Calculated properties

Task: estimate the r2SCAN result for cubic ZrMn3Rh4 (Im-3m).
Answer: EFG V_zz (Zr) 0.00 ×10²¹ V/m², EFG V_zz (Mn) 0.59 ×10²¹ V/m², EFG asymmetry (Mn) 0.00, magnitude of the Mn quadrupole coupling constant 4.69 MHz, highest NQR transition frequency for Mn 1.41 MHz and EFG V_zz (Rh) 8.41 ×10²¹ V/m²

Task: estimate the r2SCAN result for tetragonal La2NiPd4Ga3 (P-4m2).
Answer: EFG V_zz (La) -2.23 ×10²¹ V/m², EFG asymmetry (La) 0.85, magnitude of the La quadrupole coupling constant 11.1 MHz, highest NQR transition frequency for La 2.20 MHz, EFG V_zz (Ni) -0.80 ×10²¹ V/m² and EFG asymmetry (Ni) 0.00

Q: What does r2SCAN give for trigonal Co2Al2Ge (P-3m1)?
A: The EFG V_zz (Co) is -1.76 ×10²¹ V/m², the EFG asymmetry (Co) is 0.00, the magnitude of the Co quadrupole coupling constant is 17.9 MHz, the highest NQR transition frequency for Co is 3.83 MHz, the EFG V_zz (Al) is -2.40 ×10²¹ V/m² and the EFG asymmetry (Al) is 0.00.

Q: What does r2SCAN give for hexagonal Cs2NaGaF6?
A: The EFG V_zz (Na) is -0.025 ×10²¹ V/m², the EFG asymmetry (Na) is 0.00, the magnitude of the Na quadrupole coupling constant is 0.064 MHz and the highest NQR transition frequency for Na is 0.032 MHz.

Task: estimate the r2SCAN+U result for Ag4CuF6 (P4/mnc).
Answer: EFG V_zz (Ag) -4.06 ×10²¹ V/m², EFG asymmetry (Ag) 0.14, EFG V_zz (Cu) 24.4 ×10²¹ V/m², EFG asymmetry (Cu) 0.00, magnitude of the Cu quadrupole coupling constant 130 MHz and highest NQR transition frequency for Cu 64.8 MHz

Task: estimate the r2SCAN+rVV10 result for triclinic C12H23PSe (P-1).
Answer: EFG V_zz (P) 1.38 ×10²¹ V/m², EFG asymmetry (P) 0.81, EFG V_zz (Se) 49.2 ×10²¹ V/m² and EFG asymmetry (Se) 0.05

Q: What does r2SCAN give for rhombohedral Mg5Rh2 (R-3m)?
A: The EFG V_zz (Rh) is -2.09 ×10²¹ V/m² and the EFG asymmetry (Rh) is 0.00.

Task: estimate the r2SCAN+U result for SrCr3(BO3)4 (R32).
Answer: EFG V_zz (Sr) -4.35 ×10²¹ V/m², EFG asymmetry (Sr) 0.00, magnitude of the Sr quadrupole coupling constant 32.1 MHz, highest NQR transition frequency for Sr 5.35 MHz, EFG V_zz (Cr) 3.84 ×10²¹ V/m² and EFG asymmetry (Cr) 0.33

Q: What does r2SCAN give for LaGaGe2O7 (P21/c)?
A: The EFG V_zz (La) is 3.35 ×10²¹ V/m², the EFG asymmetry (La) is 0.57, the magnitude of the La quadrupole coupling constant is 16.7 MHz, the highest NQR transition frequency for La is 3.45 MHz, the EFG V_zz (Ga) is -4.48 ×10²¹ V/m² and the EFG asymmetry (Ga) is 0.84.

Task: estimate the r2SCAN result for rhombohedral NaScS2 (R-3m).
Answer: EFG V_zz (Na) -0.31 ×10²¹ V/m², EFG asymmetry (Na) 0.00, magnitude of the Na quadrupole coupling constant 0.790 MHz, highest NQR transition frequency for Na 0.395 MHz, EFG V_zz (Sc) 0.27 ×10²¹ V/m² and EFG asymmetry (Sc) 0.00

Q: What does r2SCAN give for orthorhombic Y3P2S (Immm)?
A: The EFG V_zz (P) is -0.32 ×10²¹ V/m², the EFG asymmetry (P) is 0.99, the EFG V_zz (S) is 0.69 ×10²¹ V/m², the EFG asymmetry (S) is 0.87, the magnitude of the S quadrupole coupling constant is 1.15 MHz and the highest NQR transition frequency for S is 0.646 MHz.

Q: What does r2SCAN give for orthorhombic CaYPdGa (Amm2)?
A: The EFG V_zz (Ca) is -0.45 ×10²¹ V/m², the EFG asymmetry (Ca) is 0.22, the magnitude of the Ca quadrupole coupling constant is 0.445 MHz, the highest NQR transition frequency for Ca is 0.095 MHz, the EFG V_zz (Y) is -1.53 ×10²¹ V/m² and the EFG asymmetry (Y) is 0.14.